DFT results

When Sc2NbGaC in P4/mmm is calculated with PET-OMat-S (machine-learned potential), the cell volume (Z = 1) is 85.53 Å³.
We ran rMS-RPBEl on CuAuIn4 in P4/mmm and found that its cell volume is 133.7 Å³ and its number of formula units Z is 1.
When Mg2HgZnTe4 in Pmm2 is calculated with DFT-LDA, the cell volume is 253.8 Å³ and the number of formula units Z is 1.
We ran GFN1-xTB (tight binding) on Co3NiSi8 in R-3m and found that its cell volume (hexagonal axes, Z = 3) is 501.0 Å³.
We ran PBE+D3(BJ) on HfPtSe4 in P2/m and found that its cell volume is 134.4 Å³ and its number of formula units Z is 1.
We ran DFT (PBE) on SnCN2 in R-3m and found that its cell volume (hexagonal axes, Z = 3) is 200.5 Å³.
When VW3 in Fm-3m is calculated with r2SCAN+D3(BJ), the cell volume (Z = 4) is 240.6 Å³.
When Ba3Bi2N7 in I4/mmm is calculated with r2SCAN meta-GGA, the cell volume (Z = 2) is 432.2 Å³.
We ran r2SCAN+U on Na5Cu2Ni3O10 in C2/m and found that its cell volume is 395.6 Å³ and its number of atoms in the cell is 40.
When ScAlN2 in R-3m is calculated with r2SCAN meta-GGA, the cell volume (hexagonal axes) is 272.6 Å³ and the number of atoms in the cell is 24.
When α-W is calculated with rev-vdW-DF2, the cell volume is 31.63 Å³ and the number of atoms in the cell is 2.
We ran PET-OMat-S (machine-learned potential) on In4GaSb2As3 in R3m and found that its cell volume (hexagonal axes, 30 atoms) is 931.8 Å³.